{"formula": "intermetallic Sr4Pt3Bi8", "sg": "No. 115", "xc": "r²SCAN+rVV10", "Pt 5d orbital occupancy per atom": 9.2, "Pt 5d-band center vs. E_F (occupied states) [eV]": -3.28, "Bi 6s orbital occupancy per atom": 1.8, "Bi 6s-band center vs. E_F (occupied states) [eV]": -10.88, "Bi 6p orbital occupancy per atom": 3.6, "Bi 6p-band center vs. E_F (occupied states) [eV]": -2.36}
{"formula": "lanthanum rhodium silicide (La3Rh4Si2)", "sg": "No. 12", "xc": "DFT-r2SCAN", "La 5d orbital occupancy per atom": 2.0, "La 5d-band center vs. E_F (occupied states) [eV]": -2.48, "La 4f orbital occupancy per atom": 0.2, "La 4f-band center vs. E_F (occupied states) [eV]": -1.96, "Rh 4d orbital occupancy per atom": 8.4, "Rh 4d-band center vs. E_F (occupied states) [eV]": -2.60}
{"formula": "C23H18Ag2N12", "sg": "No. 1", "xc": "r²SCAN+rVV10", "H 1s orbital occupancy per atom": 0.7, "occupied H 1s band centre relative to the VBM [eV]": -5.78}
{"formula": "rubidium gold telluride (RbAuTe)", "sg": "No. 194", "xc": "r²SCAN+rVV10", "Te 5p orbital occupancy per atom": 4.8, "Te 5p-band center vs. E_F (occupied states) [eV]": -3.11}
{"formula": "yttrium iron palladium silicide (YFePdSi2)", "sg": "No. 119", "xc": "DFT-r2SCAN", "Y 4d orbital occupancy per atom": 2.1, "Y 4d-band center vs. E_F (occupied states) [eV]": -2.66, "Fe 3d orbital occupancy per atom": 6.8, "Fe 3d-band center vs. E_F (occupied states) [eV]": -2.16, "Pd 4d orbital occupancy per atom": 9.2, "Pd 4d-band center vs. E_F (occupied states) [eV]": -4.24}
{"formula": "W", "sg": "No. 223", "xc": "DFT-r2SCAN", "W 5d orbital occupancy per atom": 4.9, "W 5d-band center vs. E_F (occupied states) [eV]": -3.02}
{"formula": "ordered BaIn0.5Ga0.5", "sg": "No. 123", "xc": "DFT-r2SCAN", "Ga 4s orbital occupancy per atom": 1.7, "Ga 4s-band center vs. E_F (occupied states) [eV]": -5.57, "Ga 4p orbital occupancy per atom": 2.6, "Ga 4p-band center vs. E_F (occupied states) [eV]": -1.10}
{"formula": "Sr2LaAl2O7", "sg": "I4/mmm", "xc": "DFT-r2SCAN", "La 5d orbital occupancy per atom": 1.1, "La 5d-band center vs. E_F (occupied states) [eV]": -2.59, "La 4f orbital occupancy per atom": 0.2, "La 4f-band center vs. E_F (occupied states) [eV]": -1.59, "Al 3p orbital occupancy per atom": 0.6, "Al 3p-band center vs. E_F (occupied states) [eV]": -3.60}
{"formula": "CdGe(PO4)2", "sg": "No. 12", "xc": "DFT-r2SCAN", "Cd 4d orbital occupancy per atom": 10, "occupied Cd 4d band centre relative to the VBM [eV]": -6.34, "Ge 4s orbital occupancy per atom": 0.6, "occupied Ge 4s band centre relative to the VBM [eV]": -10.00, "Ge 4p orbital occupancy per atom": 1.0, "occupied Ge 4p band centre relative to the VBM [eV]": -6.97}
{"formula": "barium manganese scandium oxide (Ba4Mn3ScO12)", "sg": "No. 166", "xc": "r²SCAN+U", "Ba 5p orbital occupancy per atom": 5.9, "Ba 5p-band center vs. E_F (occupied states) [eV]": -10.38, "Mn 3d orbital occupancy per atom": 4.8, "Mn 3d-band center vs. E_F (occupied states) [eV]": -3.59, "Sc 3d orbital occupancy per atom": 1.3, "Sc 3d-band center vs. E_F (occupied states) [eV]": -2.61}
{"formula": "intermetallic Sc2Pd2Au", "sg": "No. 127", "xc": "DFT-r2SCAN", "Sc 3d orbital occupancy per atom": 1.7, "Sc 3d-band center vs. E_F (occupied states) [eV]": -2.58, "Pd 4d orbital occupancy per atom": 9.3, "Pd 4d-band center vs. E_F (occupied states) [eV]": -3.70, "Au 5d orbital occupancy per atom": 9.7, "Au 5d-band center vs. E_F (occupied states) [eV]": -4.59}
{"formula": "intermetallic Au12In5Ga2", "sg": "No. 12", "xc": "DFT-r2SCAN", "Au 5d orbital occupancy per atom": 9.7, "Au 5d-band center vs. E_F (occupied states) [eV]": -4.77, "In 5s orbital occupancy per atom": 1.4, "In 5s-band center vs. E_F (occupied states) [eV]": -5.55, "In 5p orbital occupancy per atom": 2.1, "In 5p-band center vs. E_F (occupied states) [eV]": -3.91}
{"formula": "intermetallic Zr3Ru2Rh", "sg": "No. 123", "xc": "DFT-r2SCAN", "Zr 4d orbital occupancy per atom": 2.9, "Zr 4d-band center vs. E_F (occupied states) [eV]": -3.14, "Ru 4d orbital occupancy per atom": 7.4, "Ru 4d-band center vs. E_F (occupied states) [eV]": -2.97, "Rh 4d orbital occupancy per atom": 8.3, "Rh 4d-band center vs. E_F (occupied states) [eV]": -3.37}
{"formula": "La3Au2Zn9", "sg": "Immm", "xc": "DFT-r2SCAN", "Zn 3d orbital occupancy per atom": 10, "Zn 3d-band center vs. E_F (occupied states) [eV]": -7.47}
{"formula": "silver iron gallium telluride (AgFe2GaTe4)", "sg": "No. 121", "xc": "r²SCAN+rVV10", "Ag 4d orbital occupancy per atom": 9.9, "occupied Ag 4d band centre relative to the VBM [eV]": -4.22, "Fe 3d orbital occupancy per atom": 6.5, "occupied Fe 3d band centre relative to the VBM [eV]": -3.18, "Ga 4s orbital occupancy per atom": 1.2, "occupied Ga 4s band centre relative to the VBM [eV]": -7.37}
{"formula": "thallium calcium cerium sulfide (Tl2CaCeS4)", "sg": "No. 10", "xc": "r²SCAN+rVV10", "Tl 6s orbital occupancy per atom": 1.9, "occupied Tl 6s band centre relative to the VBM [eV]": -4.26, "Tl 6p orbital occupancy per atom": 0.9, "Ce 5d orbital occupancy per atom": 2.1, "Ce 4f orbital occupancy per atom": 1.0, "occupied Ce 4f band centre relative to the VBM [eV]": -1.35}
{"formula": "intermetallic Hf4Rh3Cu", "sg": "No. 139", "xc": "DFT-r2SCAN", "Hf 5d orbital occupancy per atom": 2.9, "Hf 5d-band center vs. E_F (occupied states) [eV]": -2.98, "Rh 4d orbital occupancy per atom": 8.3, "Rh 4d-band center vs. E_F (occupied states) [eV]": -3.41, "Cu 3d orbital occupancy per atom": 9.7, "Cu 3d-band center vs. E_F (occupied states) [eV]": -3.54}
{"formula": "magnesium zirconium nitride (MgZr3N)", "sg": "No. 47", "xc": "DFT-r2SCAN", "Zr 4d orbital occupancy per atom": 3.0, "Zr 4d-band center vs. E_F (occupied states) [eV]": -1.81, "N 2p orbital occupancy per atom": 4.0, "N 2p-band center vs. E_F (occupied states) [eV]": -5.15}
{"formula": "intermetallic NiZn2Al", "sg": "No. 194", "xc": "DFT-r2SCAN", "Ni 3d orbital occupancy per atom": 9.0, "Ni 3d-band center vs. E_F (occupied states) [eV]": -2.20, "Zn 3d orbital occupancy per atom": 10, "Zn 3d-band center vs. E_F (occupied states) [eV]": -7.58, "Al 3p orbital occupancy per atom": 2.9, "Al 3p-band center vs. E_F (occupied states) [eV]": -3.91}
{"formula": "TiPt6In", "sg": "P4/mmm", "xc": "DFT-r2SCAN", "In 5p orbital occupancy per atom": 2.1, "In 5p-band center vs. E_F (occupied states) [eV]": -4.79}
{"formula": "lanthanum copper silicide (La3Cu4Si4)", "sg": "No. 71", "xc": "DFT-r2SCAN", "La 5d orbital occupancy per atom": 2.3, "La 5d-band center vs. E_F (occupied states) [eV]": -2.41, "La 4f orbital occupancy per atom": 0.2, "La 4f-band center vs. E_F (occupied states) [eV]": -1.87, "Cu 3d orbital occupancy per atom": 9.7, "Cu 3d-band center vs. E_F (occupied states) [eV]": -3.40}
{"formula": "AgBiNiTe3", "sg": "Pnma", "xc": "r²SCAN+rVV10", "Ni 3d orbital occupancy per atom": 8.9, "Ni 3d-band center vs. E_F (occupied states) [eV]": -2.28, "Te 5s orbital occupancy per atom": 1.9, "Te 5s-band center vs. E_F (occupied states) [eV]": -11.70, "Te 5p orbital occupancy per atom": 4.3, "Te 5p-band center vs. E_F (occupied states) [eV]": -3.37}
{"formula": "InSb3Se6", "sg": "No. 11", "xc": "r²SCAN+rVV10", "Se 4p orbital occupancy per atom": 4.5, "occupied Se 4p band centre relative to the VBM [eV]": -3.10}
{"formula": "intermetallic TiV4", "sg": "No. 136", "xc": "DFT-r2SCAN", "Ti 3d orbital occupancy per atom": 3.0, "Ti 3d-band center vs. E_F (occupied states) [eV]": -1.12, "V 3d orbital occupancy per atom": 4.0, "V 3d-band center vs. E_F (occupied states) [eV]": -1.32}
{"formula": "Ba2U2O7", "sg": "Imma", "xc": "r²SCAN+U", "O 2p orbital occupancy per atom": 4.8, "occupied O 2p band centre relative to the VBM [eV]": -2.95}
{"formula": "intermetallic LaHfZrIr2", "sg": "No. 119", "xc": "DFT-r2SCAN", "Zr 4d orbital occupancy per atom": 3.0, "Zr 4d-band center vs. E_F (occupied states) [eV]": -2.39, "Ir 5d orbital occupancy per atom": 7.9, "Ir 5d-band center vs. E_F (occupied states) [eV]": -3.06}
{"formula": "cerium hafnium oxide (CeHf7O16)", "sg": "No. 1", "xc": "DFT-r2SCAN", "O 2p orbital occupancy per atom": 4.9, "occupied O 2p band centre relative to the VBM [eV]": -2.34}
{"formula": "SnSb4O12", "sg": "I4/mmm", "xc": "DFT-r2SCAN", "Sb 5p orbital occupancy per atom": 1.1, "occupied Sb 5p band centre relative to the VBM [eV]": -4.97, "O 2p orbital occupancy per atom": 5.0, "occupied O 2p band centre relative to the VBM [eV]": -2.48}
{"formula": "barium magnesium silicide (BaMg6Si2)", "sg": "No. 123", "xc": "DFT-r2SCAN", "Ba 5p orbital occupancy per atom": 6.0, "Ba 5p-band center vs. E_F (occupied states) [eV]": -13.64, "Si 3p orbital occupancy per atom": 4.0, "Si 3p-band center vs. E_F (occupied states) [eV]": -2.41}
{"formula": "BiTeI", "sg": "No. 186", "xc": "r²SCAN+rVV10", "Bi 6s orbital occupancy per atom": 2.0, "occupied Bi 6s band centre relative to the VBM [eV]": -10.49, "Bi 6p orbital occupancy per atom": 2.5, "Te 5s orbital occupancy per atom": 1.9, "occupied Te 5s band centre relative to the VBM [eV]": -10.38, "Te 5p orbital occupancy per atom": 4.3}
{"formula": "Ca4BiAsN", "sg": "No. 63", "xc": "r²SCAN+rVV10", "Bi 6s orbital occupancy per atom": 1.8, "Bi 6s-band center vs. E_F (occupied states) [eV]": -9.79, "Bi 6p orbital occupancy per atom": 4.7, "Bi 6p-band center vs. E_F (occupied states) [eV]": -1.07, "As 4s orbital occupancy per atom": 1.8, "As 4s-band center vs. E_F (occupied states) [eV]": -9.15}
{"formula": "Na2Cr2O7·2H2O", "sg": "P21", "xc": "DFT-r2SCAN", "Cr 3d orbital occupancy per atom": 3.9, "occupied Cr 3d band centre relative to the VBM [eV]": -3.38, "O 2p orbital occupancy per atom": 4.7, "occupied O 2p band centre relative to the VBM [eV]": -2.03, "H 1s orbital occupancy per atom": 0.3, "occupied H 1s band centre relative to the VBM [eV]": -6.07}